Computed values

Compound	Symmetry	Theory	Result
Mg$_{2}$Zr$_{3}$In$_{3}$ intermetallic	C222, No. 21	PBEsol	unit cell volume 348.0 Å³; number of atoms in the cell 16; volume per atom 21.75 Å³
Mg$_{2}$SiO$_{4}$	Fddd, No. 70	PBEsol	unit cell volume 585.6 Å³; number of atoms in the cell 56; volume per atom 10.46 Å³
sodium molybdenum oxide (NaMo$_{2}$O$_{6}$)	P4/n, No. 85	r²SCAN+U	cell volume 222.5 Å³; number of formula units Z 2
CeLi2CsCl6	R-3, rhombohedral	PBEsol	volume of the conventional unit cell (hexagonal axes, 30 atoms) 939.9 Å³
potassium silver chloride (K$_{3}$AgCl$_{4}$)	R3m, No. 160	r2SCAN	cell volume V (hexagonal axes, 24 atoms) 732.0 Å³
scandium hafnium titanium carbide (Sc$_{3}$Hf$_{2}$TiC$_{4}$)	P$\bar{3}$m1, No. 164	LDA	conventional cell volume (Z = 4) 567.2 Å³
C$_{13}$H$_{11}$N$_{3}$OS	P$\bar{1}$, No. 2	r²SCAN+rVV10	cell volume V (58 atoms) 596.2 Å³; volume per atom 10.28 Å³
ordered In$_{0.4}$Ga$_{0.6}$As	Imm2, No. 44	PET-OMat-S (machine-learned potential)	cell volume (20 atoms) 521.0 Å³
InBN$_{2}$	P$\bar{4}$m2, No. 115	PET-OMat-S (machine-learned potential)	unit-cell volume 40.82 Å³; number of atoms in the cell 4
TiCoAl intermetallic	I4mm, No. 107	PBEsol	unit cell volume 79.55 Å³; number of atoms in the cell 6
cerium platinum zirconium oxide (Ce$_{8}$Pt$_{2}$ZrO$_{20}$)	C2/m, No. 12	r2SCAN	volume of the conventional unit cell (62 atoms) 815.3 Å³; volume per atom 13.15 Å³
lanthanum rhodium palladium germanide (LaRhPdGe$_{2}$)	P4/nmm, No. 129	r2SCAN	volume of the conventional unit cell 189.9 Å³; number of atoms in the cell 10
Ti$_{4}$N$_{3}$O	Cmmm, No. 65	r²SCAN+SOC	volume of the conventional unit cell 153.3 Å³; number of atoms in the cell 16
barium beryllium silicide (BaBe$_{2}$Si$_{2}$)	I4/mmm, No. 139	r2SCAN	unit-cell volume (10 atoms) 178.1 Å³
ScRh$_{3}$Sn$_{2}$ intermetallic	P$\bar{3}$m1, No. 164	r2SCAN	volume of the conventional unit cell 100.3 Å³; number of atoms in the cell 6
LiZnGa2	P2/m	r2SCAN	volume of the conventional unit cell 186.0 Å³; number of formula units Z 3
La$_{2}$CdZnBi$_{2}$O$_{2}$	P$\bar{4}$m2, No. 115	BEEF-vdW	cell volume (8 atoms) 193.1 Å³
Ca2ScIn3	Cmmm	r2SCAN	volume of the conventional unit cell (Z = 4) 625.2 Å³; volume per atom 26.05 Å³
potassium chromium telluride (KCrTe$_{2}$)	R$\bar{3}$m, No. 166	r²SCAN+rVV10	unit cell volume (hexagonal axes) 348.5 Å³; number of atoms in the cell 12
RuCuTi$_{2}$ intermetallic	P4/mmm, No. 123	PBEsol	cell volume V 56.17 Å³; number of formula units Z 1
Cu$_{2}$MgGeS$_{2}$Se$_{2}$	C2, No. 5	HSE06	cell volume V 337.4 Å³; number of formula units Z 2
Au$_{2}$CdSiSe$_{2}$Te$_{2}$	Fmm2, No. 42	PBEsol0	cell volume 864.3 Å³; number of formula units Z 4; volume per atom 27.01 Å³
Ca$_{4}$SbCl$_{5}$	Immm, No. 71	PBEsol	conventional cell volume (20 atoms) 543.3 Å³; volume per atom 27.16 Å³
YAlO3	Pnma	r²SCAN, at 300 K with vibrations	unit cell volume 205.8 Å³; number of atoms in the cell 20